First-principles data

We ran DFT-r2SCAN on SrFeIO6 (P312) and found that its ⟨μ_spin(Fe)⟩ including induced moments is 5 Bohr magnetons.

When CuGa2O(SeO3)3 (Pmna) is calculated with r2SCAN+U, the ⟨μ_spin(Cu)⟩ including induced moments is 1 Bohr magnetons.